DFT results

Within r²SCAN, orthorhombic CsPbBr<sub>3</sub> (Pnma) is found to have a unit cell volume (Z = 4) of 769.6 Å³ and a volume per atom of 38.48 Å³.

Within GGA-PBEsol, Cs2RbTlPd2S4 (Cm) is found to have a volume of the conventional unit cell of 536.9 Å³ and a number of atoms in the cell of 20.

Cr6NiRh5 (Immm) was studied in r²SCAN, where its unit cell volume (24 atoms) equals 319.2 Å³.

Within r²SCAN+rVV10, tetragonal CaPb<sub>2</sub>SnTe<sub>2</sub>Se<sub>2</sub> (P4/mmm) is found to have a conventional cell volume (Z = 1) of 244.3 Å³.

tetragonal V<sub>4</sub>WMn<sub>3</sub> (P4/mmm) was studied in r²SCAN, where its volume of the unit cell (8 atoms) equals 108.6 Å³.

Within r²SCAN, monoclinic Hf<sub>3</sub>Mo<sub>9</sub>N<sub>16</sub> (P2/m) is found to have a unit cell volume of 311.6 Å³ and a number of formula units Z of 1.

Rh7Co (I4/mmm) was studied in LDA, where its unit cell volume (Z = 2) equals 206.3 Å³.

Within r²SCAN, tetragonal La<sub>3</sub>In<sub>4</sub>Ge (I4/mcm) is found to have a volume of the unit cell (32 atoms) of 917.4 Å³ and a volume per atom of 28.67 Å³.